{"formula": "Ru2FeAl", "sg": "P4/mmm", "xc": "r2SCAN meta-GGA", "intraband plasma frequency [eV]": 3.21, "Fermi velocity vF (rms) [×10⁵ m/s]": 2.78, "λ × ρ0 [×10⁻¹⁶ Ω m²]": 15.1, "lowest plasma frequency ωp [eV]": 2.77, "highest plasma frequency ωp in any direction [eV]": 3.41, "resistivity–mean free path product along the best axis [×10⁻¹⁶ Ω m²]": 13.2}
{"formula": "rhombohedral Cu₂Ti₃Zr₂", "sg": "R3m", "xc": "r2SCAN meta-GGA", "intraband plasma frequency [eV]": 2.18, "Fermi velocity vF (rms) [×10⁵ m/s]": 2.18, "λ × ρ0 [×10⁻¹⁶ Ω m²]": 24.4, "lowest plasma frequency ωp [eV]": 2.15, "highest plasma frequency ωp in any direction [eV]": 2.24, "resistivity–mean free path product along the best axis [×10⁻¹⁶ Ω m²]": 24.2}
{"formula": "monoclinic As₄Co₄Hf₃", "sg": "Pm", "xc": "r2SCAN meta-GGA", "intraband plasma frequency [eV]": 1.30, "Fermi velocity vF (rms) [×10⁵ m/s]": 1.65, "λ × ρ0 [×10⁻¹⁶ Ω m²]": 57.0, "lowest plasma frequency ωp [eV]": 1.06, "highest plasma frequency ωp in any direction [eV]": 1.50, "resistivity–mean free path product along the best axis [×10⁻¹⁶ Ω m²]": 48.3}
{"formula": "CaCdSn", "sg": "P-62m", "xc": "r2SCAN meta-GGA", "intraband plasma frequency [eV]": 1.29, "Fermi velocity vF (rms) [×10⁵ m/s]": 3.72, "λ × ρ0 [×10⁻¹⁶ Ω m²]": 125, "lowest plasma frequency ωp [eV]": 1.23, "highest plasma frequency ωp in any direction [eV]": 1.32, "resistivity–mean free path product along the best axis [×10⁻¹⁶ Ω m²]": 113}
{"formula": "cubic AlPu₃", "sg": "Pm3̄m", "xc": "r2SCAN meta-GGA", "intraband plasma frequency [eV]": 3.13, "Fermi velocity vF (rms) [×10⁵ m/s]": 3.86, "λ × ρ0 [×10⁻¹⁶ Ω m²]": 21.1, "current spin polarization [%]": -34}
{"formula": "cubic CuGaNiZn", "sg": "F4̄3m", "xc": "r2SCAN meta-GGA", "intraband plasma frequency [eV]": 8.14, "Fermi velocity vF (rms) [×10⁵ m/s]": 9.82, "λ × ρ0 [×10⁻¹⁶ Ω m²]": 7.32}
{"formula": "orthorhombic Ca₃Ga₉Ge₂", "sg": "Immm", "xc": "r2SCAN meta-GGA", "intraband plasma frequency [eV]": 4.68, "Fermi velocity vF (rms) [×10⁵ m/s]": 7.21, "λ × ρ0 [×10⁻¹⁶ Ω m²]": 17.7, "lowest plasma frequency ωp [eV]": 4.55, "highest plasma frequency ωp in any direction [eV]": 4.76, "resistivity–mean free path product along the best axis [×10⁻¹⁶ Ω m²]": 17.2}
{"formula": "tetragonal Mg₂PdSi₂", "sg": "P4/mbm", "xc": "r2SCAN meta-GGA", "intraband plasma frequency [eV]": 4.28, "Fermi velocity vF (rms) [×10⁵ m/s]": 6.12, "λ × ρ0 [×10⁻¹⁶ Ω m²]": 17.7, "lowest plasma frequency ωp [eV]": 3.72, "highest plasma frequency ωp in any direction [eV]": 5.21, "resistivity–mean free path product along the best axis [×10⁻¹⁶ Ω m²]": 12.9}